- tetragonal LaCuON [#129]: r2SCAN 400–700 nm absorption cross section per volume of a sphere in water in the small-particle limit 8.9 μm²/μm³, 700–1350 nm absorption cross section per volume of a sphere in water in the small-particle limit 5.5 μm²/μm³
- Y5Ni2Se2 [Cmce]: r2SCAN avg. Bader vol. (Y) 17.2 Å³, avg. Bader vol. (Ni) 27.6 Å³, avg. Bader vol. (Se) 33.0 Å³
- rhombohedral Mn₃WO₆ [#148]: r2SCAN+U Curie–Weiss temperature -60 K
- monoclinic RbTlCdS₃ [#9], temperature: 300: r2SCAN+rVV10 phonon thermal conductivity along the c axis at 300 K from r2SCAN Boltzmann transport calculations 0.32 W/m·K